{"compound": "BaCo2O4", "space_group": "Cmce", "method": "r2SCAN+U", "total spin moment [μB/formula unit]": 0.00}
{"compound": "TiGePo", "space_group": "R-3m", "method": "r2SCAN+rVV10", "magnetic moment per formula unit [μB]": 0.00}
{"compound": "Tl2Ta2O7", "space_group": "Fd-3m", "method": "r2SCAN meta-GGA", "net moment [μB/formula unit]": 0.00}
{"compound": "Rb2AtI6Br", "space_group": "P1", "method": "r2SCAN+rVV10", "magnetic moment per formula unit [μB]": 0.00}
{"compound": "Ni5Si", "space_group": "Cmmm", "method": "AM05", "magnetic moment [μB/formula unit]": 0.83}
{"compound": "MnFe3Co3Ni", "space_group": "P4mm", "method": "GGA-PBEsol", "remark": "another spin order may be lower", "magnetic moment per formula unit [μB]": 17.38}
{"compound": "Sm2(CN2)3", "space_group": "R-3c", "method": "HSE06 hybrid DFT", "remark": "4f moments left out", "net magnetic moment per formula unit [μB]": 0.00}
{"compound": "Pb2Nb2O7", "space_group": "Cmc2_1", "method": "HSE06 hybrid DFT", "magnetic moment [μB/formula unit]": 0.00}
{"compound": "CeScCdH7", "space_group": "P4/nmm", "method": "r2SCAN+rVV10", "remark": "the magnetic order is undecided", "net magnetic moment per formula unit [μB]": 1.14}
{"compound": "Y2PS", "space_group": "R-3m", "method": "r2SCAN+rVV10", "total spin moment [μB/formula unit]": 0.00}
{"compound": "BaTe2O6", "space_group": "Cmcm", "method": "r2SCAN+rVV10", "net magnetic moment [μB/formula unit]": 0.00}
{"compound": "Lu17Al15O48", "space_group": "R-3", "method": "HSE06 hybrid DFT", "total magnetic moment per formula unit [μB]": 0.00}
{"compound": "RbW2O6", "space_group": "Fd-3m", "method": "GGA-PBEsol", "magnetic moment per formula unit [μB]": 0.97}
{"compound": "HfMnSi", "space_group": "P-62m", "method": "GGA-PBE", "net magnetic moment [μB/formula unit]": 0.00}
{"compound": "EuB2Si2", "space_group": "I4/mcm", "method": "PBE+U", "magnetic moment [μB/formula unit]": 0.00}
{"compound": "Y2BiO2", "space_group": "I4/mmm", "method": "r2SCAN meta-GGA", "net moment [μB per formula unit]": 0.00}
{"compound": "K2BiNpS4", "space_group": "P2/m", "method": "r2SCAN+rVV10", "net magnetic moment per formula unit [μB]": 0.00}
{"compound": "BaIrSbO6", "space_group": "P312", "method": "BLYP", "remark": "other calculations of this phase find no net moment", "magnetic moment [μB per formula unit]": 2.00}
{"compound": "Na6LiAl3Ge2O12", "space_group": "Pc", "method": "r2SCAN meta-GGA", "total magnetic moment per formula unit [μB]": 0.00}
{"compound": "TaNbRuCo3", "space_group": "R3m", "method": "GGA-PBEsol", "remark": "another spin order may be lower", "total magnetic moment per formula unit [μB]": 0.51}
{"compound": "HfTi2Sb", "space_group": "P4_2/mmc", "method": "r2SCAN meta-GGA", "remark": "the magnetic order is undecided", "magnetic moment per formula unit [μB]": 2.30}
{"compound": "KMo4C14S8", "space_group": "P3", "method": "r2SCAN meta-GGA", "net moment [μB/formula unit]": 0.00}
{"compound": "BeCN2", "space_group": "P1", "method": "r2SCAN+rVV10", "magnetic moment [μB/formula unit]": 0.00}
{"compound": "C13H11FeN2O9", "space_group": "P-1", "method": "r2SCAN+rVV10", "total magnetic moment [μB/formula unit]": 0.00}